{"formula": "4H-SiC", "sg": "P63mc", "case": "O on C's site next to P on Si's site", "xc": "HSE", "Eb for p-type limit, EF = Ev (energy cost of separating the pair) [eV]": -1.71, "Eb for EF = Ev + Eg/2 (energy cost of separating the pair) [eV]": 0.26, "Eb for n-type limit, EF = Ec (energy cost of separating the pair) [eV]": 1.57, "Eb for neutral defects (energy cost of separating the pair) [eV]": 1.57}
{"formula": "m-HfO2", "case": "F at the O position neighboring S at the O position", "xc": "PBE0", "remark": "a level of F_O–S_O may be missing", "Eb for (F_{O}–S_{O})⁺³ from F_{O}⁺¹ + S_{O}⁺² (energy cost of separating the pair) [eV]": -0.12, "Eb for (F_{O}–S_{O})⁺¹ from F_{O}⁺¹ + S_{O}⁰ (energy cost of separating the pair) [eV]": 0.29, "Eb for (F_{O}–S_{O})⁻¹ from F_{O}⁰ + S_{O}⁻¹ (energy cost of separating the pair) [eV]": 0.72}